r²SCAN predicts that MoFeIrGe (R3m) has a unit cell volume (hexagonal axes, Z = 3) of 166.2 Å³. r²SCAN predicts that WAl2 (P6_422) has a cell volume V of 136.7 Å³ and a number of atoms in the cell of 9. HSE06 gives Fe7Pt (Im-3m) a cell volume V of 203.9 Å³ and a number of formula units Z of 2. HSE06 gives ScHfSnN (P-3m1) a unit-cell volume of 133.4 Å³ and a number of atoms in the cell of 8. BLYP predicts that Na2PdClBr3 (Amm2) has a unit-cell volume of 421.1 Å³ and a number of atoms in the cell of 14. r²SCAN gives TiTa15Pt16Ga16 (I-43m) a volume of the conventional unit cell (96 atoms) of 1742 Å³. PET-MAD-S 1.6 (machine-learned potential) predicts that B1 MgSe has a volume of the unit cell (8 atoms) of 164.2 Å³. PBEsol gives Ba2AgCu (P21/m) a volume of the conventional unit cell (8 atoms) of 259.9 Å³.